r2SCAN+rVV10 run on SbBr4 (P-43m) finished: magnetization M = 0.00 μ_B/atom
DFT (r2SCAN) run on Co₈Hf₂ScTa (R3m, No. 160) finished: magnetization M = 0.70 μ_B/atom
DFT-PBEsol run on C₂MgNiO₆ (R3̄, No. 148) finished: magnetization M = 0.20 μ_B/atom
DFT-PBEsol run on CoCr₄IrSi₂ (P4̄m2, No. 115) (remark: doubtful) finished: magnetization M = 0.25 μ_B/atom